| Formula | Space group | Theory | Unit cell volume [Å³] | Number of atoms in the cell |
|---|---|---|---|---|
| triclinic AlF6RbSn | #1 | PBEsol | 143.4 | 9 |